a-ZnO-In2O3-HfO2-GeO2 (molar ratio 46.5:16.3:20.9:16.3) by r2SCAN+rVV10 (remark: a learned potential made the glass) -> phonon entropy at 300 K 2.65 k_B per atom, zero-point energy 63.6 meV/atom